formula	space group	theory	sum of the elastic compliance constants s11 and s12 at 0 K [1/TPa]	S13 at 0 K [1/TPa]	S33 at 0 K [1/TPa]
La₄Ti₃O₁₂	R3̄, #148	r²SCAN	2.92	-1.15	5.04